Calculated properties

Q: What does r2SCAN+rVV10 with HSE06 band edges give for a Zr-on-Pr substitution (ZrPr) in PrErH2Cl4 (P-6m2)?
A: The unpaired electron count excluding 4f shells at charge +1 is 0.00 and the unpaired electron count excluding 4f shells at charge 0 is 1.

Q: What does r²SCAN give for Ba4PtAg2 (C2/m)?
A: The bulk elastic modulus is 20 GPa.